Ag1 Ga2 Na1 Te4 in I-4, no. 82, -1.5% (001) biaxial strain
functional: DFT-HSE06
lowest optical-branch frequency at the BZ center (negative for an imaginary mode): 28.28 cm⁻¹

ordered Sc0.5In0.5N in R-3m, no. 166
functional: DFT-PBEsol
lowest optical-branch frequency at the BZ center (negative for an imaginary mode): 133.2 cm⁻¹
average electronic part of the relative permittivity: 9.060
lattice thermal conductivity (κxx + κyy + κzz)/3 at 300 K: 11.88 W/(m K)
lattice thermal conductivity perpendicular to the c axis at 300 K: 12.40 W/(m K)
c-axis κ_lat at 300 K: 10.85 W/(m K)
κl,avg (300 K, no isotope scattering): 11.89 W/(m K)

C2 Li1 O2 in C2/m, no. 12, +1% (010) biaxial strain
functional: HISS
lowest optical-branch frequency at the BZ center (negative for an imaginary mode): 93.11 cm⁻¹

Ca1 I1 N1 Sr1 in P-3m1, no. 164
functional: DFT-r2SCAN
lowest optical-branch frequency at the BZ center (negative for an imaginary mode): 49.30 cm⁻¹
average electronic part of the relative permittivity: 5.105
zero-frequency electronic refractive index (directional average): 2.260
refractive index difference ne − no: 0.009

Cu2 In1 in C2/c, no. 15
functional: HSE12s
lowest optical-branch frequency at the BZ center (negative for an imaginary mode): 48.55 cm⁻¹

ordered Mg0.25Hg0.25Zn0.5S in R3m, no. 160, +1.2% (0001) biaxial strain
functional: DFT-PBEsol
lowest optical-branch frequency at the BZ center (negative for an imaginary mode): 31.14 cm⁻¹

Sr6InAl in I4/mmm
functional: DFT-PBEsol
lowest optical-branch frequency at the BZ center (negative for an imaginary mode): 52.32 cm⁻¹

AlPSiSe in P3m1
functional: rev-vdW-DF2
lowest optical-branch frequency at the BZ center (negative for an imaginary mode): 78.54 cm⁻¹

Mg3Nb2O8 in C2/m, -4.5% uniaxial strain along [001], other dimensions held
functional: HISS
lowest optical-branch frequency at the BZ center (negative for an imaginary mode): 131.2 cm⁻¹

naphthalene (C10H8), at 0.5 gigapascals
functional: MACE-MPA-0+D3(BJ) (machine-learned potential)
remark: doubtful: it relaxed to a cell whose proportions differ from the given one's by over 8%
lowest optical-branch frequency at the BZ center (negative for an imaginary mode): 38.63 cm⁻¹

Ge1 Hf1 in Cmcm, no. 63
functional: DFT-HSE06
lowest optical-branch frequency at the BZ center (negative for an imaginary mode): 81.94 cm⁻¹

Au2 Ga2 La1 Sr1 in P-3m1, no. 164
functional: DFT-PBEsol
lowest optical-branch frequency at the BZ center (negative for an imaginary mode): 59.72 cm⁻¹

Ge1 Ni1 Sn2 Sr1 in I4mm, no. 107
functional: DFT-PBEsol
lowest optical-branch frequency at the BZ center (negative for an imaginary mode): 88.04 cm⁻¹
phonon resistivity ρph perpendicular to c at T = 300 K: 20.42 μΩ-cm
c-axis resistivity due to electron-phonon scattering at 300 K: 24.50 μΩ-cm
EPC constant λ: 0.298
electron mean free path (EMFP) at 300 K: 10.13 nm

Co2 Ni4 Zr1 in I4/mmm, no. 139
functional: EAM (force field)
lowest optical-branch frequency at the BZ center (negative for an imaginary mode): 98.91 cm⁻¹

Ag1 Cu2 Fr1 Se2 in C2/m, no. 12, +2% (010) biaxial strain
functional: DFT-r2SCAN
lowest optical-branch frequency at the BZ center (negative for an imaginary mode): 36.34 cm⁻¹
average electronic part of the relative permittivity: 4.650
zero-frequency electronic refractive index (directional average): 2.156

Ir1 Nb5 in Cmmm, no. 65
functional: DFT-HSE06
lowest optical-branch frequency at the BZ center (negative for an imaginary mode): 132.8 cm⁻¹

Cu3 Hf1 S4 in P-43m, no. 215, cell parameters taken from HfAg3S4
functional: DFT-r2SCAN
lowest optical-branch frequency at the BZ center (negative for an imaginary mode): -97.14 cm⁻¹

cubic TiS2 in Fd-3m
functional: PET-OMat-S (machine-learned potential)
lowest optical-branch frequency at the BZ center (negative for an imaginary mode): -77.45 cm⁻¹

BaSrAg2P2 in P-3m1, -2.4% biaxial strain in the (0001) plane
functional: N12
lowest optical-branch frequency at the BZ center (negative for an imaginary mode): 83.93 cm⁻¹

ordered Sn0.6Si0.4 in I41/amd, no. 141
functional: DFT-HSE06
lowest optical-branch frequency at the BZ center (negative for an imaginary mode): 41.91 cm⁻¹

breithauptite (NiSb) in P63/mmc
functional: optB88-vdW
lowest optical-branch frequency at the BZ center (negative for an imaginary mode): 119.9 cm⁻¹

Al1 Bi1 La1 O6 Ru1 in R3, no. 146, at 3 gigapascals
functional: DFT-PBEsol
lowest optical-branch frequency at the BZ center (negative for an imaginary mode): 113.6 cm⁻¹

Cl2 Hf1 Se2 in P-1, no. 2
functional: PET-OMAD-S+D3(BJ) (machine-learned potential)
lowest optical-branch frequency at the BZ center (negative for an imaginary mode): 71.95 cm⁻¹

Rb2LiBi in Cmcm, +2% biaxial strain in the (001) plane
functional: DFT-PBEsol
lowest optical-branch frequency at the BZ center (negative for an imaginary mode): 40.63 cm⁻¹